{"formula": "rhombohedral Nd4Si3S12", "sg": "No. 161", "xc": "r2SCAN meta-GGA", "electron density-of-states effective mass [mₑ]": 2.7, "effective density of states in the conduction band at room temperature [cm⁻³]": 1.1e+20, "E_CB2 − E_CB1 [eV]": 0.36, "effective mass of holes [mₑ]": 2.7, "DOS effective mass m*_DOS (holes) [mₑ]": 3.2, "300 K effective density of valence-band states NV [cm⁻³]": 1.5e+20}